First-principles data

Formula	Space group	Case	Theory	Remark	Result
O₆₂.₅Al₂₅Si₁₂.₅ glass	-	Cl-for-O substitution (ClO), site-averaged	r2SCAN meta-GGA	the same calculation in HSE06 failed its lab check; a learned potential made the glass	charge-state transition level (+/0) referenced to the VBM 3.83 eV; charge-state transition level (0/−) referenced to the VBM 3.26 eV; charge-state transition level (+/−) referenced to the VBM 3.54 eV
columbite-type ZnV₂O₆	-	vanadium interstitial	DD-RSH-CAM	-	charge-state transition level (5+/4+) referenced to the VBM 1.50 eV; charge-state transition level (5+/4+) under the CBM 2.70 eV; charge-state transition level (4+/2+) referenced to the VBM 1.88 eV; charge-state transition level (4+/2+) under the CBM 2.32 eV; charge-state transition level (2+/0) referenced to the VBM 2.09 eV; charge-state transition level (2+/0) under the CBM 2.10 eV
YP5O14	C2/c	interstitial O	HSE06 hybrid DFT	further charges may be stable	charge-state transition level (2+/+) referenced to the VBM 0.16 eV; charge-state transition level (2+/+) under the CBM 7.34 eV; charge-state transition level (+/0) referenced to the VBM 1.89 eV; charge-state transition level (+/0) under the CBM 5.61 eV; charge-state transition level (0/2−) referenced to the VBM 2.79 eV; charge-state transition level (0/2−) under the CBM 4.70 eV
PbAs2O6	P-31m	interstitial H	DD-RSH-CAM	-	charge-state transition level (+/−) referenced to the VBM 3.82 eV; charge-state transition level (+/−) under the CBM 1.14 eV
MgAl2S4	Pnma	Li on Mg's site	r2SCAN with HSE06 band edges	-	charge-state transition level (0/−) referenced to the VBM 0.89 eV; charge-state transition level (0/−) under the CBM 3.17 eV
anatase TiO₂	I4₁/amd	Mo interstitial defect (Moᵢ)	r2SCAN with HSE06 band edges	further charges may be stable	charge-state transition level (4+/3+) referenced to the VBM 2.72 eV; charge-state transition level (4+/3+) under the CBM 0.92 eV
O₆₀Al₄₀ glass	-	Ca interstitial defect (Caᵢ), site-averaged	r2SCAN meta-GGA	the same calculation in HSE06 failed its lab check; a learned potential made the glass	charge-state transition level (2+/+) referenced to the VBM 3.89 eV; charge-state transition level (+/0) referenced to the VBM 3.69 eV; charge-state transition level (2+/0) referenced to the VBM 3.79 eV
NaPrO₂	I4₁/amd	H interstitial defect (Hᵢ)	r2SCAN with HSE06 band edges	4f levels left out	charge-state transition level (+/−) referenced to the VBM 3.41 eV; charge-state transition level (+/−) under the CBM 1.33 eV
Ti₃O₃N₂	Cm	F-for-O substitution (FO), position 2a, x/a = 0.91, y/b = 0, z/c = 0.56	HSE06 hybrid DFT	-	charge-state transition level (+/0) referenced to the VBM 2.96 eV; charge-state transition level (+/0) under the CBM 0.01 eV
C15H13F	Cc	S on F's site	r2SCAN+rVV10 with HSE06 band edges	-	charge-state transition level (0/−) referenced to the VBM 2.42 eV; charge-state transition level (0/−) under the CBM 1.80 eV
BiB₂O₄F	P3₂	antisite O on the F sublattice (OF)	r2SCAN with HSE06 band edges	-	charge-state transition level (0/−) referenced to the VBM 1.66 eV; charge-state transition level (0/−) under the CBM 4.29 eV
alpha-quartz GeO2	P3121	Hf on Ge's site next to a vacancy of Ge	PBE0	Hf_Ge–v_Ge(-2) can rearrange into a lower defect; Hf_Ge–v_Ge(-4) may not be converged	charge-state transition level (2−/4−) referenced to the VBM 5.03 eV
diamond (C)	-	As–Sn defect pair (AsC–SnC)	r2SCAN meta-GGA	As_C–Sn_C(+1) may not be converged; As_C–Sn_C(0) may not be converged	charge-state transition level (+/0) referenced to the VBM 3.89 eV
MgIn₂SnAs₄	I4̄2m	Li-for-Mg substitution (LiMg)	r2SCAN+rVV10 with HSE06 band edges	-	charge-state transition level (0/−) referenced to the VBM 0.03 eV; charge-state transition level (0/−) under the CBM 0.89 eV
cubic InP	F4̄3m	P–Se defect pair (PIn–SeP)	r2SCAN meta-GGA	-	charge-state transition level (2+/+) referenced to the VBM 0.05 eV
GeSb₄S₇	P2₁/m	As-for-Ge substitution (AsGe)	HSE06 hybrid DFT	-	charge-state transition level (+/−) referenced to the VBM 1.48 eV; charge-state transition level (+/−) under the CBM 0.15 eV
orthorhombic Ba2SiO4	Pnma	Si vacancy	HSE06 hybrid DFT	further charges may be stable	charge-state transition level (0/2−) referenced to the VBM 2.82 eV; charge-state transition level (0/2−) under the CBM 3.60 eV; charge-state transition level (2−/4−) referenced to the VBM 3.21 eV; charge-state transition level (2−/4−) under the CBM 3.21 eV
BaSr₂GaO₄F	I4/mcm	O monovacancy (VO)	r2SCAN with HSE06 band edges	further charges may be stable	charge-state transition level (2+/+) referenced to the VBM 2.29 eV; charge-state transition level (2+/+) under the CBM 3.44 eV; charge-state transition level (+/0) referenced to the VBM 2.79 eV; charge-state transition level (+/0) under the CBM 2.94 eV
4H-SiC	-	Al–vacancy defect pair (AlSi–VSi)	r2SCAN meta-GGA	Al_Si–v_Si(+1) can rearrange into a lower defect; Al_Si–v_Si(0) can rearrange into a lower defect; Al_Si–v_Si can rearrange into a lower defect; at or just beyond a band edge in HSE06	charge-state transition level (+/0) referenced to the VBM -0.24 eV
Ta2PdS6	C2/m	Ta on Pd's site	r2SCAN+rVV10 with HSE06 band edges	further charges may be stable	charge-state transition level (+/0) referenced to the VBM 0.29 eV; charge-state transition level (+/0) under the CBM 0.02 eV
chalcopyrite-type ZnSnP₂	-	antisite P on the Sn sublattice (PSn)	HSE06 hybrid DFT	-	charge-state transition level (+/0) referenced to the VBM 1.44 eV; charge-state transition level (+/0) under the CBM 0.24 eV
MgCdSn₂As₄	I4̄	O-for-As substitution (OAs)	r2SCAN+rVV10 with HSE06 band edges	-	charge-state transition level (+/−) referenced to the VBM 0.61 eV; charge-state transition level (+/−) under the CBM 0.23 eV
AgCuHgGeS₄	I4̄	Tm-for-Hg substitution (TmHg)	r2SCAN with HSE06 band edges	4f levels left out	charge-state transition level (+/0) referenced to the VBM 1.03 eV; charge-state transition level (+/0) under the CBM 0.01 eV
gamma-Sr₂GeSe₄	-	Ni-for-Ge substitution (NiGe)	HSE06 hybrid DFT	-	charge-state transition level (2+/+) referenced to the VBM 0.11 eV; charge-state transition level (2+/+) under the CBM 2.59 eV; charge-state transition level (+/0) referenced to the VBM 0.38 eV; charge-state transition level (+/0) under the CBM 2.33 eV; charge-state transition level (0/−) referenced to the VBM 0.69 eV; charge-state transition level (0/−) under the CBM 2.01 eV
HgZnS2	Cm	Li on Zn's site, site 2a at 0.75 0 0.24	HSE06 hybrid DFT	-	charge-state transition level (+/−) referenced to the VBM 0.22 eV; charge-state transition level (+/−) under the CBM 1.30 eV
Ba3InSe4Br	I4/mcm	Br vacancy	DD-RSH-CAM	-	charge-state transition level (+/−) referenced to the VBM 2.46 eV; charge-state transition level (+/−) under the CBM 1.27 eV
Tb2S3	Pnma	interstitial H	r2SCAN with HSE06 band edges	4f levels left out	charge-state transition level (+/−) referenced to the VBM 1.15 eV; charge-state transition level (+/−) under the CBM 0.17 eV
trigonal Te	P3121	As on Te's site	HSE06 hybrid DFT	-	charge-state transition level (0/−) referenced to the VBM 0.00 eV
alpha-Si3N4	P31c	Ge on Si's site, site 6c at 0.08 0.51 0	HSE06 hybrid DFT	further charges may be stable	charge-state transition level (0/2−) referenced to the VBM 4.98 eV; charge-state transition level (0/2−) under the CBM 1.15 eV
HfZrO₄	Pc	Sc-for-Hf substitution (ScHf), ordered arrangement of the alloy atoms	HSE06 hybrid DFT	the host may rearrange around Sc_Hf(+1)	charge-state transition level (+/0) referenced to the VBM 0.50 eV; charge-state transition level (+/0) under the CBM 5.09 eV
RbZn₂(BO₃)Cl₂	R32	Cl monovacancy (VCl)	r2SCAN with HSE06 band edges	-	charge-state transition level (+/0) referenced to the VBM 3.99 eV; charge-state transition level (+/0) under the CBM 1.61 eV; charge-state transition level (0/−) referenced to the VBM 4.60 eV; charge-state transition level (0/−) under the CBM 1.00 eV
Ag₂GaBSe₄	I4̄	Si-for-B substitution (SiB)	r2SCAN with HSE06 band edges	further charges may be stable	charge-state transition level (+/−) referenced to the VBM 1.85 eV; charge-state transition level (+/−) under the CBM 0.08 eV